DFT results

1. cubic SnRhV (F-43m): DFT (r2SCAN) (remark: signs depend on the cell's orientation) second-order non-linear optical coefficient d14 327 pm/V
2. orthorhombic SnMgN2: DFT (r2SCAN) (remark: signs depend on the cell's orientation) second-order non-linear optical coefficient d31 -2.85 pm/V, second-order non-linear optical coefficient d33 -1.74 pm/V, second-order non-linear optical coefficient d32 -0.71 pm/V
3. AgBiCr2O8 (I-4): DFT (r2SCAN) (remark: signs depend on the cell's orientation) second-order non-linear optical coefficient d31 -20.2 pm/V, second-order non-linear optical coefficient d14 10.4 pm/V
4. triclinic Ge3PO4F3 (P1): DFT (r2SCAN) (remark: signs depend on the cell's orientation) second-order non-linear optical coefficient d11 -0.77 pm/V, second-order non-linear optical coefficient d13 -0.73 pm/V, second-order non-linear optical coefficient d33 0.35 pm/V, second-order non-linear optical coefficient d23 -0.34 pm/V, second-order non-linear optical coefficient d31 -0.33 pm/V, second-order non-linear optical coefficient d32 -0.31 pm/V
5. BaGeB2Se6 (P1): DFT (r2SCAN) (remark: signs depend on the cell's orientation) second-order non-linear optical coefficient d33 -7.60 pm/V, second-order non-linear optical coefficient d31 -7.27 pm/V, second-order non-linear optical coefficient d14 6.09 pm/V, second-order non-linear optical coefficient d32 2.02 pm/V
6. α-Zn3BO7P: DFT (r2SCAN) (remark: signs depend on the cell's orientation) second-order non-linear optical coefficient d11 -0.77 pm/V, second-order non-linear optical coefficient d13 0.62 pm/V, second-order non-linear optical coefficient d31 -0.35 pm/V, second-order non-linear optical coefficient d33 -0.22 pm/V, second-order non-linear optical coefficient d32 0.19 pm/V, second-order non-linear optical coefficient d12 0.18 pm/V
7. orthorhombic SrZnAsO5H (P212121): DFT (r2SCAN) (remark: signs depend on the cell's orientation) second-order non-linear optical coefficient d14 -0.18 pm/V
8. γ-PbGe4O9: DFT (r2SCAN) (remark: signs depend on the cell's orientation) second-order non-linear optical coefficient d16 0.72 pm/V, second-order non-linear optical coefficient d14 0.72 pm/V, second-order non-linear optical coefficient d23 -0.65 pm/V, second-order non-linear optical coefficient d22 -0.45 pm/V